r2SCAN+SOC gives p-type carriers in AgCuIn2S4 [I-42m] (remark: The undoped crystal's own electrons and holes change the coefficient by 10 μV/K or more up to 10¹⁹ per cm³ at 600 K and up to 10²⁰ at 900 K, and the second set's often at heavier doping and lower temperature too. Those values, of which some even have their sign reversed, hang on the gap, and on giving electrons and holes the same relaxation time. r2SCAN usually makes a gap too narrow. HSE06 gives these bands a gap of 1.09 eV) a thermopower at 600 K for a doping level of 1e+18 cm⁻³ of -117 uV/K, a thermopower at 600 K for a doping level of 1e+19 cm⁻³ of 388 uV/K, a thermopower at 600 K for a doping level of 1e+20 cm⁻³ of 294 uV/K and a thermopower at 600 K for a doping level of 1e+21 cm⁻³ of 134 uV/K.